Calculated properties

MgNi2F6 (space group P42/mnm) by r2SCAN+U => cell volume V 198.9 Å³, number of formula units Z 2
Br2NY2 (space group P-3m1, #164) by r²SCAN => cell volume V 115.5 Å³, number of formula units Z 1
BaMg2P2 (space group P-3m1, #164) by r2SCAN+rVV10 => cell volume V (5 atoms) 124.5 Å³, volume per atom 24.89 Å³
BGa5InP7 (space group R3m, #160) by r²SCAN => cell volume V (hexagonal axes) 831.4 Å³, number of formula units Z 3
HgPb3Se3Te (space group R3m, #160) by mBEEF => cell volume V (hexagonal axes) 817.8 Å³, number of atoms in the cell 24
NSc2Ti6 (space group Fm-3m, #225) by r²SCAN => cell volume V (36 atoms) 607.1 Å³
Mn (space group Im-3m, #229) by PW91 (remark: not the ground state) => cell volume V 21.89 Å³, number of atoms in the cell 2
AgV2 (space group Fmmm, #69) by optB88-vdW => cell volume V 179.8 Å³, number of atoms in the cell 12
AgInSn2Te4 (space group P2/m, #10) by PET-OMAD-S (machine-learned potential) => cell volume V (Z = 1) 226.1 Å³, volume per atom 28.26 Å³
CaCr2Mg28O32V (space group Fmm2, #42) by HSE06 => cell volume V (256 atoms) 2445 Å³, volume per atom 9.550 Å³
Au6Nb3Ta (space group Amm2, #38) by r²SCAN => cell volume V 348.6 Å³, number of formula units Z 2
Sr2GeO4 (space group Pna21) by HSE06 => cell volume V (56 atoms) 839.4 Å³
Pb3Se4Sn (space group P4/mmm, #123) by PBEsol => cell volume V 222.9 Å³, number of formula units Z 1, volume per atom 27.86 Å³
BaF4Mg (space group Cmc2_1, #36) by r²SCAN => cell volume V 347.3 Å³, number of atoms in the cell 24
CdCoMg2O4 (space group Pm, #6) by PET-OMat-S (machine-learned potential) => cell volume V 106.9 Å³, number of atoms in the cell 8
Cs2AgYBr6 (space group Fm-3m) by PBE+SOC => cell volume V 1476 Å³, number of atoms in the cell 40, volume per atom 36.89 Å³
O2Ti (space group P3_121, #152) by PBEsol => cell volume V (9 atoms) 177.2 Å³, volume per atom 19.69 Å³
CoSn3 (space group Cmmm, #65) by r²SCAN => cell volume V 177.8 Å³, number of atoms in the cell 8
Al9MoNiTa (space group R3, #146) by EAM (force field) (remark: doubtful: it relaxed to a cell whose proportions differ from the given one's by over 8%) => cell volume V (hexagonal axes, Z = 3) 589.0 Å³, volume per atom 16.36 Å³
ordered NbW0.5Mo4.5 (space group Immm, #71) by r2SCAN+SOC => cell volume V (24 atoms) 384.2 Å³, volume per atom 16.01 Å³
Hg2Zn6S7Se (space group P3m1) by PBEsol => cell volume V 337.6 Å³, number of formula units Z 1, volume per atom 21.10 Å³
CuNaS3Zr (space group Cmcm, #63) by r2SCAN+rVV10 => cell volume V 459.6 Å³, number of atoms in the cell 24, volume per atom 19.15 Å³
ordered Hf0.25Zr0.75S2 (space group I-42m, #121) by PBE => cell volume V 501.1 Å³, number of atoms in the cell 24
La8Au2C (space group C2/m) by r²SCAN => cell volume V (22 atoms) 709.7 Å³